Computed values

MgO, F_O-Sc_Mg complex; HSE06; net spin moment (charge +2) 0 μB; net spin moment (charge +1) 1 μB
ZnO, In_Zn-Na_Zn complex; HSE06; net spin moment (charge 0) 0 μB
Si, Ga_Si-H_i complex; HSE06; net spin moment (charge 0) 0 μB
GaN, V_N-H_i complex; HSE06 (remark: the atom fills the vacancy); net spin moment (charge +2) 0 μB
AlN, O_N-Sc_Al complex; HSE06; net spin moment (charge +1) 0 μB; net spin moment (charge 0) 1 μB; net spin moment (charge -1) 0 μB
Si2N2O (Cmc2_1), B_Si-O_N complex; HSE06; net spin moment (charge +1) 1 μB; net spin moment (charge 0) 0 μB; net spin moment (charge -2) 0 μB
A-La2O3, H_i-O_i complex; HSE06 (remark: the host may rearrange around H_i–O_i(-3); H_i–O_i(-3) may not be converged); net spin moment (charge -3) 0 μB
GaAs, As_Ga-In_Ga complex; HSE06; net spin moment (charge +2) 0 μB; net spin moment (charge +1) 1 μB; net spin moment (charge 0) 0 μB
Ge, C_Ge-Ga_Ge complex; HSE06; net spin moment (charge -1) 0 μB
zinc-blende CdTe (F-43m), Cl on Te's site next to In on Cd's site; HSE06; net spin moment (charge +2) 0 μB; net spin moment (charge 0) 0 μB
alpha-quartz SiO2, point defect Sn_Si; HSE06; net spin moment (charge 0) 0 μB; net spin moment (charge -1) 1 μB
GaP, Cd_Ga-V_Ga complex; HSE06 (remark: Cd_Ga–v_Ga(0) can rearrange into a lower defect; the host may rearrange around Cd_Ga–v_Ga(0); Cd_Ga–v_Ga can rearrange into a lower defect); net spin moment (charge 0) 0 μB